DFT results

Compound  Space group  System  Functional  Remark  Result
tetragonal Ga3CuAs2Te2  P-4m2  -  r2SCAN+rVV10  -  largest phonon frequency in the Brillouin zone 272 cm^-1; maximum ωLO(Γ) 271 cm^-1; ⟨ωph⟩ 158 cm^-1; Debye temperature from the mean phonon frequency 303 K; largest gap in the phonon spectrum 0 cm^-1; zero-point energy (ZPE) 29.4 meV atom⁻¹
Sc5Rh4Pt  P4/mmm  -  r2SCAN  -  energy width ΔE of the hyperbolic window 0.00 eV; mean ε2 over 800–2500 nm (interband only, no Drude term) 36
zeta′-SnAu5  -  at 5 GPa  r2SCAN  -  (V − V0)/V0 -3.403 %
monoclinic Ir2RhRuLa8  P2/m  -  r2SCAN  -  volumetric mass density 7.12 g cm⁻³
orthorhombic MnSbS3  Pnma  -  r2SCAN+rVV10  -  Mn 3d PDOS at EF (states/eV/Mn atom) 0.16; Sb 5s PDOS at EF (states/eV/Sb atom) 0.003; Sb 5p PDOS at EF (states/eV/Sb atom) 0.028; S 3p PDOS at EF (states/eV/S atom) 0.084
tetradymite-type Sb2Te2Se  R-3m  -  r2SCAN+D4  -  G 18 GPa; Young's modulus 45 GPa
tetragonal Pt2Rh5W  I4/mmm  -  r2SCAN  -  W 5d PDOS at EF (states/eV/W atom) 0.21; Rh 4d PDOS at EF (states/eV/Rh atom) 0.66; Pt 5d PDOS at EF (states/eV/Pt atom) 0.55
triclinic RuP4  -  -  revPBE+D3  -  E_f -0.56 eV atom⁻¹
cubic PdTiGe  F-43m  +1.5% biaxial (110) strain at constant perpendicular cell length  vdW-DF-C09  -  strain-induced change in total energy 7.242 meV atom⁻¹; average in-plane normal stress (+ tensile, − compressive) 4.484 GPa
lithiowodginite (Ta3LiO8)  -  substitutional cerium impurity at the lithium site  r2SCAN with HSE06 band edges  further charges may be stable  0–0 transition energy for hole capture starting from charge state +2 2.90 eV; average phonon energy for hole capture in charge state +2 75 meV
Rb2Zn2TeO6  C2/m  -  r2SCAN  -  E_f -1.54 eV atom⁻¹
orthorhombic GaZn2MgSr  Imm2  -  r2SCAN  -  stiffness matrix element C11 70.9 GPa; stiffness matrix element C12 31.0 GPa; stiffness matrix element C13 43.0 GPa; stiffness matrix element C22 77.0 GPa; stiffness matrix element C23 36.8 GPa; stiffness matrix element C33 68.2 GPa